First-principles data

## MgPd2Ga4 (space group P42/mnm)
r²SCAN results
width of the hyperbolic region: 0.00 eV
mean imaginary part of the interband dielectric function from 800 to 2500 nm: 42

## NdAlO3(10-14)/Si(110)
r2SCAN+rVV10 with HSE06 band edges results
remark: 4f levels left out
valence band discontinuity ΔEv (positive if higher in NdAlO3): -3.97 eV
conduction band discontinuity ΔEc (positive if higher in NdAlO3): 0.592 eV